Calculated properties

Measurements on LaNi5 (P6/mmm) find a Sommerfeld coefficient of 36.48 mJ/(mol K²) (from data at 1-5 K, heat capacity) and a density of 8.3 g/cm³ (298 K, as-cast). With r2SCAN meta-GGA, we obtain for CaCu5-type lanthanum pentanickel (LaNi5) a distance to the convex hull of 0.0 meV/atom, an atomization energy per atom of 4.77 eV/atom, a D(EF) of 0.70 per eV per atom, a bare Sommerfeld coefficient of 9.84 mJ/(mol K²) and a density ρ of 8.56 g/cm³. With r2SCAN meta-GGA, we obtain for YScAgZn in F-43m, No. 216 a distance to the convex hull of 46 meV/atom, an atomization energy per atom of 3.44 eV/atom, a D(EF) of 0.76 per eV per atom, a bare Sommerfeld coefficient of 7.12 mJ/(mol K²) and a density ρ of 5.97 g/cm³.